First-principles data

- Li<sub>3</sub>Ag<sub>3</sub>ZnF<sub>8</sub> (R-3m): r²SCAN shifted to the HSE06 gap direct-transition absorption onset at α = 1 × 10⁴ cm⁻¹ 4.56 eV, theoretical E<sub>onset</sub> − E<sub>g</sub> 0.69 eV, direct-transition absorption onset at α = 10 × 10⁴ cm⁻¹ 5.95 eV, direct contribution to the absorption coefficient at 589 nm 0.00 per μm, η<sub>max</sub> of an ideal 0.5 μm thick solar cell (direct transitions only) 0.0 %
- Na2Al(CO3)(PO4) (P21/m): r²SCAN shifted to the HSE06 gap direct-transition absorption onset at α = 1 × 10⁴ cm⁻¹ 7.97 eV, theoretical E<sub>onset</sub> − E<sub>g</sub> 0.85 eV, direct-transition absorption onset at α = 10 × 10⁴ cm⁻¹ 8.77 eV, direct contribution to the absorption coefficient at 589 nm 0.00 per μm, η<sub>max</sub> of an ideal 0.5 μm thick solar cell (direct transitions only) 0.0 %
- PdZrF<sub>6</sub> (R-3): r²SCAN shifted to the HSE06 gap direct-transition absorption onset at α = 1 × 10⁴ cm⁻¹ 4.40 eV, theoretical E<sub>onset</sub> − E<sub>g</sub> 0.04 eV, direct-transition absorption onset at α = 10 × 10⁴ cm⁻¹ 4.49 eV, direct contribution to the absorption coefficient at 589 nm 0.00 per μm, η<sub>max</sub> of an ideal 0.5 μm thick solar cell (direct transitions only) 0.0 %
- Ba<sub>2</sub>ZnTeO<sub>6</sub> (R-3m): r²SCAN shifted to the HSE06 gap direct-transition absorption onset at α = 1 × 10⁴ cm⁻¹ 4.54 eV, theoretical E<sub>onset</sub> − E<sub>g</sub> 0.69 eV, direct-transition absorption onset at α = 10 × 10⁴ cm⁻¹ 4.97 eV, direct contribution to the absorption coefficient at 589 nm 0.00 per μm, η<sub>max</sub> of an ideal 0.5 μm thick solar cell (direct transitions only) 0.0 %
- C<sub>10</sub>H<sub>17</sub>N<sub>3</sub>O<sub>4</sub> (P2<sub>1</sub>): r²SCAN+rVV10 shifted to the HSE06 gap direct-transition absorption onset at α = 1 × 10⁴ cm⁻¹ 6.21 eV, theoretical E<sub>onset</sub> − E<sub>g</sub> 0.02 eV, direct-transition absorption onset at α = 10 × 10⁴ cm⁻¹ 6.30 eV, direct contribution to the absorption coefficient at 589 nm 0.00 per μm, η<sub>max</sub> of an ideal 0.5 μm thick solar cell (direct transitions only) 0.0 %
- RbPaN<sub>2</sub> (R-3m): r²SCAN shifted to the HSE06 gap+SOC direct-transition absorption onset at α = 1 × 10⁴ cm⁻¹ 3.10 eV, theoretical E<sub>onset</sub> − E<sub>g</sub> 0.33 eV, direct-transition absorption onset at α = 10 × 10⁴ cm⁻¹ 3.57 eV, direct contribution to the absorption coefficient at 589 nm 0.00 per μm, η<sub>max</sub> of an ideal 0.5 μm thick solar cell (direct transitions only) 3.5 %
- ScCm2TaO7 (Imma): r²SCAN shifted to the HSE06 gap direct-transition absorption onset at α = 1 × 10⁴ cm⁻¹ 4.60 eV, theoretical E<sub>onset</sub> − E<sub>g</sub> 0.29 eV, direct-transition absorption onset at α = 10 × 10⁴ cm⁻¹ 5.34 eV, direct contribution to the absorption coefficient at 589 nm 0.00 per μm, η<sub>max</sub> of an ideal 0.5 μm thick solar cell (direct transitions only) 0.0 %
- RbDy(SO<sub>4</sub>)<sub>2</sub> (Pnna): r²SCAN shifted to the HSE06 gap (remark: 4f levels left out) direct-transition absorption onset at α = 1 × 10⁴ cm⁻¹ 7.93 eV, theoretical E<sub>onset</sub> − E<sub>g</sub> 0.15 eV, direct-transition absorption onset at α = 10 × 10⁴ cm⁻¹ 8.26 eV, direct contribution to the absorption coefficient at 589 nm 0.00 per μm, η<sub>max</sub> of an ideal 0.5 μm thick solar cell (direct transitions only) 0.0 %
- Sr<sub>4</sub>PI<sub>5</sub> (C2/m): r²SCAN+rVV10 shifted to the HSE06 gap direct-transition absorption onset at α = 1 × 10⁴ cm⁻¹ 2.82 eV, theoretical E<sub>onset</sub> − E<sub>g</sub> 0.06 eV, direct-transition absorption onset at α = 10 × 10⁴ cm⁻¹ 3.39 eV, direct contribution to the absorption coefficient at 589 nm 0.00 per μm, η<sub>max</sub> of an ideal 0.5 μm thick solar cell (direct transitions only) 6.5 %
- KAgZrF<sub>6</sub> (P312): r²SCAN shifted to the HSE06 gap direct-transition absorption onset at α = 1 × 10⁴ cm⁻¹ 6.38 eV, theoretical E<sub>onset</sub> − E<sub>g</sub> 0.96 eV, direct-transition absorption onset at α = 10 × 10⁴ cm⁻¹ 6.80 eV, direct contribution to the absorption coefficient at 589 nm 0.00 per μm, η<sub>max</sub> of an ideal 0.5 μm thick solar cell (direct transitions only) 0.0 %
- Eu<sub>2</sub>Be<sub>2</sub>GeO<sub>7</sub> (P-42<sub>1</sub>m): r²SCAN shifted to the HSE06 gap direct-transition absorption onset at α = 1 × 10⁴ cm⁻¹ 3.36 eV, theoretical E<sub>onset</sub> − E<sub>g</sub> 0.01 eV, direct-transition absorption onset at α = 10 × 10⁴ cm⁻¹ 3.40 eV, direct contribution to the absorption coefficient at 589 nm 0.00 per μm, η<sub>max</sub> of an ideal 0.5 μm thick solar cell (direct transitions only) 1.9 %
- NbO(N<sub>2</sub>H<sub>6</sub>)F<sub>5</sub>·H<sub>2</sub>O (Pnma): r²SCAN+rVV10 shifted to the HSE06 gap direct-transition absorption onset at α = 1 × 10⁴ cm⁻¹ 6.77 eV, theoretical E<sub>onset</sub> − E<sub>g</sub> 0.10 eV, direct-transition absorption onset at α = 10 × 10⁴ cm⁻¹ 7.11 eV, direct contribution to the absorption coefficient at 589 nm 0.00 per μm, η<sub>max</sub> of an ideal 0.5 μm thick solar cell (direct transitions only) 0.0 %